Simulation summary

| Crystal | Space group | Case | Method | Remark | no. of unpaired electrons for defect charge +1 | no. of unpaired electrons for defect charge -1 | no. of unpaired electrons for defect charge -2 | no. of unpaired electrons for defect charge -3 |
|---|---|---|---|---|---|---|---|---|
| AgGaSiS4 | I-4 | Ga vacancy | r2SCAN with HSE06 band edges | further charges may be stable | 0.00 | 0.00 | 1 | 0.00 |